Computed values

r²SCAN run on V₂CoPt₆ (Fmmm) finished: V 3d PDOS at E_F (states/eV/V atom) = 1.09, Co 3d PDOS at E_F (states/eV/Co atom) = 0.82, Pt 5d PDOS at E_F (states/eV/Pt atom) = 0.37